formula  symmetry  functional  result
In4Sn  P-3m1  r2SCAN+rVV10  volume of the unit cell 130.1 Å³; number of formula units Z 1
GaSn2Bi  I-42d  DFT (r2SCAN)  unit cell volume 541.3 Å³; number of formula units Z 4; volume per atom 33.83 Å³
CO₂TeF₆  P2/m  r2SCAN+rVV10  volume of the unit cell (10 atoms) 138.4 Å³
CaWO₄ (calcium tungstate)  I4₁/a  DFT (LDA)  unit cell volume 294.0 Å³; number of atoms in the cell 24
ordered In₀.₅Ga₀.₅As  Cm  DFT-PBE  cell volume V (16 atoms) 425.5 Å³; volume per atom 26.60 Å³
Al₅In₂P₇  R3m  DFT-PBEsol  volume of the conventional unit cell (hexagonal axes, Z = 3) 914.9 Å³; volume per atom 21.78 Å³
CoFeMn₂Y₂Ge₄  C222  DFT-PBEsol  unit cell volume 316.2 Å³; number of atoms in the cell 20
GaAlAs2  Pmn21  PBE+D3(BJ)  volume of the unit cell 186.1 Å³; number of formula units Z 2